At the r2SCAN, from the elastic constants level, zircon ScVO₄ shows a longitudinal elastic wave velocity of the polycrystalline aggregate of 7.76 km s⁻¹, a polycrystalline shear wave velocity vs of 3.54 km s⁻¹ and an elastic Debye temperature of 507 K. According to r2SCAN, from the elastic constants, the aluminum titanium oxide Al₄TiO₈ [C2/m] has a longitudinal elastic wave velocity of the polycrystalline aggregate of 9.55 km s⁻¹, a polycrystalline shear wave velocity vs of 5.40 km s⁻¹ and an elastic Debye temperature of 816 K. At the r2SCAN, from the elastic constants level, the radium nickel oxide RaNiO₃ [P6₃/mmc] shows a longitudinal elastic wave velocity of the polycrystalline aggregate of 4.21 km s⁻¹, a polycrystalline shear wave velocity vs of 2.06 km s⁻¹ and an elastic Debye temperature of 268 K.